Simulation summary

Crystal; Space group; Functional; Result
Cu3MgFe2O8; R-3m; DFT-r2SCAN; "volume of the conventional unit cell (hexagonal axes, Z = 3) 423.4 Å³; volume per atom 10.08 Å³"
honeycomb Li2IrO3; -; DFT-HSE06; "volume of the conventional unit cell (24 atoms) 218.4 Å³; volume per atom 9.100 Å³"
CaMg2Cu4; I4/mcm; DFT-r2SCAN; volume of the conventional unit cell (28 atoms) 481.6 Å³
GdAg12Cd11ZnGa11Te36; Cm; r²SCAN+rVV10; volume of the conventional unit cell (144 atoms) 4586 Å³
Ba2CuO3; Immm; MACE-MPA-0 (machine-learned potential); volume of the conventional unit cell (12 atoms) 210.2 Å³
Mg8Sc15TiO32; R-3m; PBE0; "volume of the conventional unit cell (hexagonal axes) 1994 Å³; number of atoms in the cell 168"
Hf2WC2N; Imm2; DFT-r2SCAN; "volume of the conventional unit cell 138.0 Å³; number of atoms in the cell 12; volume per atom 11.50 Å³"
CaYRu2Si2; P4mm; r²SCAN+SOC; "volume of the conventional unit cell (Z = 1) 117.1 Å³; volume per atom 19.51 Å³"
fcc Pd; -; DFT-PBEsol; "volume of the conventional unit cell 58.19 Å³; number of atoms in the cell 4; volume per atom 14.55 Å³"
Sc4GaC2Bi; P-6m2; BEEF-vdW; "volume of the conventional unit cell 146.7 Å³; number of atoms in the cell 8"
ZnGeN2; R-3m; optB88-vdW; "volume of the conventional unit cell (hexagonal axes) 120.0 Å³; number of formula units Z 3; volume per atom 9.996 Å³"
rock-salt CsH; -; DFT-PBEsol; "volume of the conventional unit cell 244.2 Å³; number of formula units Z 4"